r2SCAN meta-GGA run on La₄CoTe₂ (space group I4/mmm, no. 139) finished: formation energy = -1.00 eV per atom
SCAN run on AgCuAuInBi₂ (space group Pmm2, no. 25), periodic 1/1 multilayer (remark: doubtful: it includes the strain energy of another functional's geometry) finished: formation energy = 0.02 eV per atom
PET-OMAD-S (machine-learned potential) run on AlBNAs (space group R3m, no. 160) finished: formation energy = -0.61 eV per atom
r2SCAN+D3(BJ)-ATM run on Cd5HgS6 (space group P31m) finished: formation energy = -0.75 eV per atom
r2SCAN+rVV10 run on C8H20CdI4N2 (space group P2/c) finished: formation energy = -0.24 eV per atom
r2SCAN meta-GGA run on rhombohedral calcium uranate finished: formation energy = -3.48 eV per atom; vs expt.: formation enthalpy -478.4 kcal/mol (298 K)
r2SCAN meta-GGA run on CaSiP₂ (space group P4₁2₁2, no. 92) finished: formation energy = -0.81 eV per atom
r2SCAN meta-GGA run on ScHf₃Mo₈ (space group R3m, no. 160) finished: formation energy = -0.12 eV per atom
r2SCAN meta-GGA run on Mn4Ni15Si (space group P4/mmm) finished: formation energy = -0.25 eV per atom
r2SCAN meta-GGA run on FeNb₃S₆ (space group P6₃22, no. 182) finished: formation energy = -1.20 eV per atom
DFT (PBE) run on CsCuZrS₃ (space group Cmcm, no. 63) finished: formation energy = -1.30 eV per atom
r2SCAN meta-GGA run on TlBiP₂S₆ (space group P2₁, no. 4) finished: formation energy = -0.43 eV per atom
r2SCAN meta-GGA run on ScPd₅Al₄ (space group P4/mmm, no. 123) finished: formation energy = -0.89 eV per atom
r2SCAN+D3(BJ)-ATM run on Ga₃AlPSb₃ (space group R3m, no. 160) finished: formation energy = -0.24 eV per atom
TM run on CaBe₂PAs (space group I4mm, no. 107) finished: formation energy = -0.62 eV per atom
r2SCAN meta-GGA run on ThRh2Au (space group P4/mmm), no spin finished: formation energy = -0.81 eV per atom